Computed values

| Formula | Space group | System | experiment | Theory | Remark | Result |
|---|---|---|---|---|---|---|
| Sc5SiS4 | I4/m | - | - | DFT (r2SCAN) | - | superconducting gap Δ 0.027 meV; λL 48 nm; superconducting coherence length 3600 nm; Sommerfeld constant γ including the electron-phonon factor (1 + λ) 13 mJ/(K² mol of formula units); total DOS at the Fermi level (both spins) 0.41 per eV per atom; plasma frequency 4.8 eV |
| SrLaRh4 | F-43m | (100) face, terminated by half a plane of La over 2 Rh | - | DFT (r2SCAN) | - | E_vac − EF 3.14 eV |
| zinc blende ZnS | F-43m | - | cohesive energy = 3.11 eV per atom (zincblende) | AFQMC on cohesion (with the RPA's size correction) | - | auxiliary-field QMC cohesive energy E_coh 3.21 eV/atom; fraction of the cohesive energy due to electron correlation 37 % |
| CuAl2SiTe6 | I-4 | - | - | r²SCAN+rVV10 | - | cell volume per atom 29.6 Å^3/atom |
| Na2LuMoO4(PO4) | Ibca | lutetium on the sodium site (Lu_Na) | - | r²SCAN with HSE06 band edges | further charges may be stable | zero-phonon line energy E_ZPL for capture of a hole by the defect with charge +1 4.27 eV; structural relaxation energy after a defect of charge +1 captures a hole 1.70 eV; ⟨ħω⟩ (h⁺ capture, initial q = +1) 60 meV; classical activation barrier to radiationless hole capture at a centre of charge +1 0.97 eV; Eem (radiative h⁺ capture, initial charge +1) 2.57 eV; luminescence band width at room temperature for capture of a hole by the defect with charge +1 0.83 eV |
| TiPoO4 | P21 | - | - | r²SCANh | - | calculated energy gap 3.37 eV |
| Cs2YMg3F12 | R-3m | - | - | DFT (r2SCAN) | - | saturation magnetisation μ_0M_s 0.039 T; spin polarization P at the Fermi energy -100 % |
| CoNiGa2 | P4/mmm | - | - | DFT (r2SCAN) | - | average Bader charge of Co -0.32 e; average Bader charge of Ni -0.34 e; average Bader charge of Ga 0.33 e |
| CaCo2Si2 | I4/mmm | biaxially strained by +2.4% in the (001) plane | - | DFT (r2SCAN) | - | softest optical mode frequency at q = 0 (negative if unstable) 204.9 cm-1 |
| SrGa2UCl8 | P2/m | - | - | r²SCAN+rVV10 | - | saturation magnetisation μ_0M_s 0.063 T |
| Ti4ZnGa5 | P4/m | - | - | DFT (r2SCAN) | - | shortest Ti–Ga distance 2.63 angstrom; distance between nearest gallium atoms 2.64 angstrom; shortest Zn–Ga distance 2.70 angstrom |
| Tl2U2SnSe6 | C2/m | tin-119 Mössbauer spectra | - | r²SCAN+rVV10 | - | Sn isomer shift δ (vs. CaSnO3 or SnO2) 3.86 mm/s; quadrupole splitting (QS) at the Sn site 0.14 mm/s; EFG tensor eigenvalue Vzz for Sn -1.72 ×10²¹ V/m²; Sn quadrupolar asymmetry parameter ηQ 0.10 |
| La4FeOS6 | Cm | - | - | DFT (r2SCAN) | - | spacing between the uppermost valence band and the next one of like spin 0.82 eV |
| C8H14CaN4O8S2 | P-1 | - | - | r²SCAN+rVV10 | - | E above hull 95 meV atom⁻¹; cohesion energy 4.68 eV/atom; density 1.86 g/cm³ |
| Ta4GaGe | P4/mcc | - | - | DFT (r2SCAN) | metallic, and in good metals electrons carry most of the heat | ratio of bulk modulus to shear modulus 1.75; longitudinal acoustic velocity 5.08 km/s; vt 2.90 km/s; mean acoustic wave velocity 3.22 km/s; Debye characteristic temperature 375 K; glass limit of κ_lat 0.93 W m-1 K-1 |
| Si2B7P7 | R3m | (0001) face | - | DFT (r2SCAN) | may be polar | surface energy per unit area 1.92 J/m² |